Q: What does r²SCAN+rVV10 with HSE06 band edges give for Gd3GaO6(110)/tetragonal ZrO2(100) (remark: 4f levels left out)?
A: The band offset VBM(Gd3GaO6) − VBM(ZrO2) is 0.78 eV and the band offset CBM(Gd3GaO6) − CBM(ZrO2) is 0.41 eV.

Task: estimate the r²SCAN+rVV10 with HSE06 band edges result for HgCdTe2(100) [zincblende (110)]/CuInS2(110).
Answer: band offset VBM(HgCdTe2) − VBM(CuInS2) 0.18 eV and band offset CBM(HgCdTe2) − CBM(CuInS2) -0.58 eV

Task: estimate the r²SCAN+rVV10 with HSE06 band edges result for Rb2S3(100)/TiO2(101) [I41/amd].
Answer: band offset VBM(Rb2S3) − VBM(TiO2) 2.99 eV and band offset CBM(Rb2S3) − CBM(TiO2) 1.80 eV

Task: estimate the r²SCAN+rVV10 with HSE06 band edges result for P42/mnm GeO2(101) on Pnnm RuAs2(010).
Answer: band offset VBM(GeO2) − VBM(RuAs2) -2.56 eV and band offset CBM(GeO2) − CBM(RuAs2) 0.19 eV